At the HSE12 level, N2Sr [No. 139] shows a computed energy band gap of 0.0 eV.

At the r²SCAN+rVV10 level, PdTe4 [No. 53] shows a computed energy band gap of 0.0 eV.

According to r²SCAN+rVV10, P2Se6Sn2 [No. 14] has a computed energy band gap of 1.4 eV. In experiments on it, the band gap is 1.73 eV (single crystal).

At the DFT-HSE06 level, a substitutionally disordered alloy of In0.867Ru0.133Sb [No. 216] shows a computed energy band gap of 0.3 eV.

According to DFT-HSE06, Ba2BrInO3 [No. 129] (ε_biax = -1% in the (001) plane) has a computed energy band gap of 3.3 eV.

At the HSE12s level, MgGa2Te4 [I422] (at 2 GPa) shows a computed energy band gap of 0.2 eV.

According to DFT-r2SCAN, ordered Mg0.25Zn0.75 [No. 194] has a computed energy band gap of 0.0 eV.

According to DFT-r2SCAN, Ga2InP3 [No. 119] (ε_biax = +1.5% in the (001) plane) has a computed energy band gap of 1.5 eV.

At the r²SCAN+rVV10 level, P2Se3 [P21/c] shows a computed energy band gap of 1.9 eV.

According to r²SCAN+rVV10, CHgN2 [No. 14] has a computed energy band gap of 2.2 eV.

According to optB88-vdW, Hf2S2SeTe [No. 11] (in the Pt2S2SeTe lattice) has a computed energy band gap of 0.0 eV.

According to PBEsol0, Ag2S3Sc2Se [No. 5] (ε_biax = -2% in the (001) plane) has a computed energy band gap of 3.3 eV.

According to HSE06+D3, HfS2 [No. 166] has a computed energy band gap of 1.5 eV. Experiment gives HfS2 (P-3m1) a band gap of 1.96 eV.

At the DFT-HSE06 level, CoHfNiSi3 [No. 160] (ε_biax = +0.5% in the (0001) plane) shows a computed energy band gap of 0.0 eV.

At the DFT-HSE06 level, AgCuHgS4Si [No. 7] shows a computed energy band gap of 1.6 eV.

According to WC, the (11-20) facet of Ba2Pt [No. 166] (6.8 Å thick film) has a computed energy band gap of 0.0 eV.

According to DFT-r2SCAN, Co2LiSc4 [No. 166] (remark: doubtful: it relaxed to a cell whose proportions differ from the given one's by over 8%) has a computed energy band gap of 0.0 eV.

At the DFT-r2SCAN level, ZnCd2HgS3Se [Pm] shows a computed energy band gap of 0.9 eV.

According to DFT-HSE06, AsCaIMg [No. 164] has a computed energy band gap of 2.5 eV.

According to DFT-HSE06, Cs3HClF [P21/m] has a computed energy band gap of 4.3 eV.

According to DFT-PBEsol, Fr8HfTe8Zr [No. 38] has a computed energy band gap of 2.1 eV.

At the DFT-HSE06 level, MnP2SrTc [No. 119] shows a computed energy band gap of 0.0 eV.

According to GAM, Cl3FPt2Te2 [No. 1] has a computed energy band gap of 0.9 eV.

According to r²SCAN0, orthorhombic O3SnSr [No. 62] has a computed energy band gap of 5.0 eV. Experimentally, it has a band gap of 4.0 eV (approximate value).